WC-type chromium monocarbide [P-6m2]; DFT (r2SCAN); magnetic moment: 0.00 μB per formula unit
Ra$_3$AsI$_3$ [C2]; r²SCAN+rVV10; magnetic moment: 0.00 μB per formula unit
La$_2$Fe$_{17}$ [R-3m]; hybrid DFT (HSE06); magnetic moment: 44.79 μB per formula unit
In2GeSe [I-42d]; HSEsol; magnetic moment: 0.00 μB per formula unit
ScHfC2 [R-3m]; DFT (r2SCAN); magnetic moment: 0.00 μB per formula unit
CoNiAl2 [P4/mmm]; PW91; magnetic moment: 0.54 μB per formula unit
CrFe$_3$ [P6$_3$/mmc]; DFT-PBEsol (remark: another spin order may be lower); magnetic moment: 0.90 μB per formula unit
MgV$_2$O$_5$ [Cmcm]; r²SCAN+rVV10; magnetic moment: 0.00 μB per formula unit
FeNi$_6$ [R-3]; DFT-PBEsol; magnetic moment: 6.32 μB per formula unit
Nb$_3$P$_4$ [P2$_1$/c]; r²SCAN+rVV10; magnetic moment: 0.00 μB per formula unit
CsK$_2$Ag$_3$Bi$_2$ [R-3m]; r²SCAN+rVV10; magnetic moment: 0.00 μB per formula unit
Mn$_6$ZnSiN$_2$ [P4/mmm]; hybrid DFT (HSE06) (remark: another spin order may be lower); magnetic moment: 15.71 μB per formula unit
FeB$_2$O$_3$F$_2$ [Cm]; r²SCAN+U; magnetic moment: 0.00 μB per formula unit
Na2MgCl4 [Pbam]; r²SCAN+rVV10; magnetic moment: 0.00 μB per formula unit
calcium fluorosilicate [R-3]; r²SCAN+rVV10; magnetic moment: 0.00 μB per formula unit
Ti6AlGe3 [Cmcm]; DFT (r2SCAN); magnetic moment: 0.00 μB per formula unit
Li5Ni9As7 [P-6]; DFT-PBE; magnetic moment: 0.00 μB per formula unit
CaLaFe$_4$Ge$_4$ [P4/mmm]; DFT-PBEsol (remark: another spin order may be lower); magnetic moment: 2.25 μB per formula unit
SmCuP$_2$ [I4/mmm]; DFT (r2SCAN) (remark: 4f moments left out); magnetic moment: 0.00 μB per formula unit
YCoC [P4$_2$/mmc]; PBEsol+SOC; magnetic moment: 0.36 μB per formula unit
Ni5AlGe3 [P63/mcm]; DFT (r2SCAN); magnetic moment: 0.00 μB per formula unit
rhodochrosite (manganese carbonate) [R-3c]; DFT-PBEsol (remark: not the ground state); magnetic moment: 5.0 μB per formula unit
FeCo$_3$Ni$_3$ [I4mm]; DFT (r2SCAN); magnetic moment: 10.40 μB per formula unit
α-sodium aluminate; DFT (r2SCAN); magnetic moment: 0.00 μB per formula unit